Simulation summary

compound & symmetry & method & result \\
\hline
Tb$_{3}$CoO$_{6}$ (terbium cobalt oxide) & Cmc2$_{1}$ & r²SCAN & conventional cell volume 536.0 Å³; number of atoms in the cell 40; volume per atom 13.40 Å³ \\
CoPt2CuAl8 & Cmmm & PET-OMat-S (machine-learned potential) & conventional cell volume (24 atoms) 401.7 Å³ \\